DFT results

Calculations on Ba2In2As3 [C2/m] with r²SCAN+rVV10 yield a conventional cell volume (Z = 4) of 849.8 Å³.
With DFT-PBE, we obtain for RuRhAl2 [P4/mmm] a conventional cell volume (Z = 1) of 54.06 Å³ and a volume per atom of 13.51 Å³.